First-principles data

According to DFT (r2SCAN), SrZnAsF (space group P4/nmm) has a volume of the unit cell (8 atoms) of 153.3 Å³ and a volume per atom of 19.16 Å³.

At the PET-MAD-S 1.6 (machine-learned potential) level, Na2SnCl6 (space group Fm-3m) shows a volume of the unit cell of 942.0 Å³, a number of formula units Z of 4 and a volume per atom of 26.17 Å³.

According to hybrid DFT (HSE06), barium sulfate (space group I4₁/amd, no. 141) has a volume of the unit cell of 349.0 Å³ and a number of formula units Z of 4.

According to DFT (PBEsol), ZrS (space group P4/nmm) has a volume of the unit cell of 69.24 Å³ and a number of formula units Z of 2.